DFT results

r²SCAN+U run on double perovskite Sr2MnUO6, at 600 kelvin finished: frequency below which phonons contribute 50% of κ_L = 55 cm⁻¹, frequency below which phonons contribute 90% of κ_L = 462 cm⁻¹
GGA-PBEsol run on CsPbF3 (space group R3c) finished: CBM effective mass = 0.82 m0
r²SCAN+U run on Ra2YPuO6 (space group #225) finished: avg. Bader vol. (Ra) = 27.0 Å^3, avg. Bader vol. (Y) = 12.0 Å^3, avg. Bader vol. (Pu) = 14.2 Å^3, avg. Bader vol. (O) = 14.8 Å^3
r²SCAN+D3(BJ) run on NbS2H (space group R3m) finished: atomic volume = 15 Å^3/atom
r²SCAN run on MgPt2Zn2Ga2 (space group #166) finished: bulk resistivity at room temperature = 9 μΩ-cm
HSE run on K2WSe4 (space group Pnma) finished: calculated VBM–CBM gap = 1.8 eV
r²SCAN with HSE06 band edges run on CeHf3O8 (space group #1), hafnium-site aluminum, 1a (0.48, 0.51, 0.95) finished: trap level E_t − E_v (3+/−) = 1.00 eV, trap depth E_c − E_t (3+/−) = 2.65 eV
HSE run on InAl7N8 (space group #8), indium-site magnesium (remark: further charges may be stable) finished: trap level E_t − E_v (0/−) = 0.63 eV, trap depth E_c − E_t (0/−) = 3.92 eV
HSE06 + SOC run on BaSr2As4 (space group #43), conduction electrons finished: Seebeck coefficient S at T = 300 K and doping concentration 1e+18 cm⁻³ = -451 μV/K, Seebeck coefficient S at T = 300 K and doping concentration 1e+19 cm⁻³ = -257 μV/K, Seebeck coefficient S at T = 300 K and doping concentration 1e+20 cm⁻³ = -96 μV/K, Seebeck coefficient S at T = 300 K and doping concentration 1e+21 cm⁻³ = -42 μV/K
r²SCAN+U run on CdCoFeF6 (space group #102) finished: formation energy relative to the convex hull = 26 meV/atom, calculated density = 4.84 g cm⁻³
HSE run on NiIn2 (space group Fm-3m) finished: calculated VBM–CBM gap = 0.0 eV
r²SCAN run on Zr2AuO (space group Cmcm) finished: Drude plasma frequency = 3.48 eV, v_F,rms = 3.72 ×10⁵ m/s, resistivity–mean free path product (ρλ) = 16.5 ×10⁻¹⁶ Ω m², ħω_p,min = 2.61 eV, maximum Drude plasma frequency = 3.96 eV, resistivity–mean free path product along the best axis = 13.2 ×10⁻¹⁶ Ω m²
GGA-PBEsol run on AgVF6 (space group #12) (remark: doubtful) finished: static dielectric constant = 8
r²SCAN run on AuIrSe2 (space group R-3m) finished: in-plane electron effective mass m*_ab = 0.36 m0, m_e* along c = 0.25 m0
r²SCAN+rVV10 shifted to the HSE06 gap run on AgCu3In4Te8 (space group #1) finished: calculated absorption onset relative to the band gap = 0.03 eV, direct optical absorption onset E_onset at 10 μm⁻¹ = 1.98 eV, α_dir(589 nm) = 15 per μm, limiting efficiency of a 0.5-micrometre-thick solar cell based on the direct absorption spectrum = 30.0 %
r²SCAN+U run on Cs2Rb4ZnFeO5 (space group Cm) finished: ⟨μ_spin(Fe)⟩ including induced moments = 4 μ_B
r²SCAN run on Ga2Al3SeI9 (space group P1) finished: atomic volume = 44 Å^3/atom
r²SCAN run on YIrP (space group #198) finished: N(E_F) = 0.18 per eV per atom
HSE run on MnInWO6 (space group #102) finished: calculated VBM–CBM gap = 2.3 eV
r²SCAN+rVV10 run on Th3OsH4O4 (space group #123) finished: net magnetic moment μ = 0.0 Bohr magnetons per atom
r²SCAN + SOC run on Cu3TaTe3Se (space group #160), hole carriers (remark: The undoped crystal's own electrons and holes change the coefficient by 10 μV/K or more up to 10¹⁸ per cm³ at 900 K, and the second set's often at heavier doping and lower temperature too. Those values hang on the gap, and on giving electrons and holes the same relaxation time. r2SCAN usually makes a gap too narrow. HSE06 gives these bands a gap of 1.60 eV) finished: Seebeck coefficient S at T = 600 K and doping concentration 1e+18 cm⁻³ = 500 μV/K, Seebeck coefficient S at T = 600 K and doping concentration 1e+19 cm⁻³ = 307 μV/K, Seebeck coefficient S at T = 600 K and doping concentration 1e+20 cm⁻³ = 154 μV/K, Seebeck coefficient S at T = 600 K and doping concentration 1e+21 cm⁻³ = 95 μV/K
HSE run on In2S (space group #166) finished: atomic volume = 25 Å^3/atom
r²SCAN+rVV10 with HSE06 band edges run on Os(0001)/single-layer α-In2Se3 (tetrahedral In down) contact (remark: the sheet didn't stay whole; this method failed a lab check: a barrier's change between two contacts, against spectra) finished: n-type Schottky barrier height = 0.008 eV, p-type Schottky barrier height = 1.53 eV
r²SCAN+rVV10 run on Sc2H2BrCl3 (space group #156) finished: d_NN(Sc–H) = 2.02 Å, d_NN(Sc–Cl) = 2.62 Å, d_NN(H–Br) = 2.73 Å
r²SCAN + SOC run on CrTiSe4 (space group P2/m) finished: spin magnetisation = 0.22 T
r²SCAN run on SrYGaTe4 (space group #140) finished: atomic volume = 32 Å^3/atom
r²SCAN with HSE06 band edges run on NbN contact on BAs(110) (remark: this method failed a lab check: a barrier's change between two contacts on one III–V crystal; this method failed a lab check: a barrier's change between two nitrides or other such compounds on Si or Ge) finished: n-type Schottky barrier height = 1.54 eV, p-type Schottky barrier height = 0.22 eV
r²SCAN run on Y2PtIn (space group P4/mmm) finished: real part of the dielectric constant at a wavelength of 633 nm = -1.1, imaginary permittivity ε″ at 633 nm = 17
DFT-LDA run on RuIrGe2 (space group P4/mmm) finished: atomic volume = 14 Å^3/atom
r²SCAN+U run on TiTaO4 (space group #109) finished: calculated direct band gap = 1.26 eV
r²SCAN+rVV10 run on La4SiO2 (space group Cmcm) finished: calculated density = 6.52 g cm⁻³, E_hull (compound itself excluded from the hull) = 58 meV/atom, cohesive energy (E_coh) = 5.91 eV per atom, DOS at E_F = 0.43 per eV per atom
r²SCAN run on TiNi (space group #139) finished: d_NN(Ti–Ni) = 2.44 Å, shortest Ti–Ti bond length = 2.64 Å